Within r2SCANh, of the electrons alone, at long wavelengths, Ag2InGaO4 [C2/m, No. 12] is found to have a birefringence of 0.088 and a RI of 2.235.
Within r2SCAN, of the electrons alone, at long wavelengths, SrS2O6 [R-3] is found to have a birefringence of 0.099 and a RI of 1.664.
Within r2SCANh, of the electrons alone, at long wavelengths, NaTiOF3 [Cmc21, No. 36] is found to have a birefringence of 0.317 and a RI of 1.654.
Within r2SCAN, of the electrons alone, at long wavelengths, GeO(SeO3) [Pnma] is found to have a birefringence of 0.146 and a RI of 1.910.